Task: estimate the MACE-MPA-0 (machine-learned potential) result for BaCu4P2 (space group Cmmm).
Answer: bulk modulus 64 GPa

Task: estimate the r2SCAN+rVV10 result for CaThSb2 (space group R-3m).
Answer: bulk modulus 54 GPa

Task: estimate the DFT (r2SCAN) result for Zr5Pb3Sb (space group P63/mcm).
Answer: bulk modulus 105 GPa

Task: estimate the DFT (r2SCAN) result for KEuPO4 (space group Pnma).
Answer: bulk modulus 70 GPa

Q: What does r2SCAN+U give for Cs4KLiFe2F12 (space group R-3m)?
A: The bulk modulus is 35 GPa.

Q: What does DFT (r2SCAN) give for SrYIn (space group Pnma)?
A: The bulk modulus is 36 GPa.

Task: estimate the DFT (r2SCAN) result for Y2PtCu (space group Pmn21).
Answer: bulk modulus 92 GPa

Task: estimate the r2SCAN+rVV10 result for C12H22N2O2S2 (space group P-1).
Answer: bulk modulus 14 GPa